First-principles data

At the r2SCAN meta-GGA level, A-type yttrium sesquioxide (T = 300 K) shows a median free path (heat carriers) of 12 nm, a median speed (heat carriers) of 3.9 km/s and a median lifetime (heat carriers) of 3.2 ps.
According to r2SCAN meta-GGA, Lu₂MgS₄ [Fd3̄m] (T = 300 K) has a median free path (heat carriers) of 120 nm, a median speed (heat carriers) of 2.4 km/s and a median lifetime (heat carriers) of 64 ps.
According to r2SCAN meta-GGA, Cu₂FeSiSe₄ [I4̄2m] (T = 600 K) has a median free path (heat carriers) of 62 nm, a median speed (heat carriers) of 2.3 km/s and a median lifetime (heat carriers) of 23 ps.
According to r2SCAN+rVV10, KBiGeS4 [P21/c] (at 300 K) has a median free path (heat carriers) of 12 nm, a median speed (heat carriers) of 1.7 km/s and a median lifetime (heat carriers) of 5.0 ps.
At the r2SCAN meta-GGA level, C15 TaCo₂ (T = 300 K) shows a median free path (heat carriers) of 16 nm, a median speed (heat carriers) of 2.2 km/s and a median lifetime (heat carriers) of 9.1 ps.
According to r2SCAN+U, Bi₂NiGaO₆ [R3] (T = 600 K) has a median free path (heat carriers) of 25 nm, a median speed (heat carriers) of 2.4 km/s and a median lifetime (heat carriers) of 8.8 ps.
According to r2SCAN meta-GGA, delta-dinickel silicide (T = 300 K) has a median free path (heat carriers) of 12 nm, a median speed (heat carriers) of 2.8 km/s and a median lifetime (heat carriers) of 3.8 ps.
According to r2SCAN meta-GGA, CdAl4As4Se [R3m] (at 600 K) has a median free path (heat carriers) of 34 nm, a median speed (heat carriers) of 2.4 km/s and a median lifetime (heat carriers) of 15 ps.
According to r2SCAN+U, MnGa₂WO₈ [Cmmm] (T = 300 K) has a median free path (heat carriers) of 16 nm, a median speed (heat carriers) of 3.4 km/s and a median lifetime (heat carriers) of 4.1 ps.
At the r2SCAN meta-GGA level, Na₂WTe₄O₁₂ [C2/c] (T = 300 K) shows a median free path (heat carriers) of 8.9 nm, a median speed (heat carriers) of 1.7 km/s and a median lifetime (heat carriers) of 4.5 ps.
According to r2SCAN meta-GGA, WAl₅ [P6₃22] (T = 300 K) has a median free path (heat carriers) of 41 nm, a median speed (heat carriers) of 3.7 km/s and a median lifetime (heat carriers) of 11 ps.
According to r2SCAN meta-GGA, Mn₂Hf₃S₈ [C2/m] (T = 300 K) has a median free path (heat carriers) of 70 nm, a median speed (heat carriers) of 2.3 km/s and a median lifetime (heat carriers) of 24 ps.
According to r2SCAN meta-GGA, Mg₃HgO₄ [Cmmm] (T = 300 K) has a median free path (heat carriers) of 3.5 nm, a median speed (heat carriers) of 2.9 km/s and a median lifetime (heat carriers) of 2.0 ps.
According to r2SCAN+U, ZnFeAlO₄ [Imma] (T = 300 K) has a median free path (heat carriers) of 130 nm, a median speed (heat carriers) of 4.1 km/s and a median lifetime (heat carriers) of 28 ps.
According to r2SCAN+rVV10, Ba₃LaScS₆ [R3̄c] (T = 300 K) has a median free path (heat carriers) of 37 nm, a median speed (heat carriers) of 2.5 km/s and a median lifetime (heat carriers) of 15 ps.
According to r2SCAN+rVV10, TlYSe2 [R-3m] (at 300 K) has a median free path (heat carriers) of 9.5 nm, a median speed (heat carriers) of 1.9 km/s and a median lifetime (heat carriers) of 6.3 ps.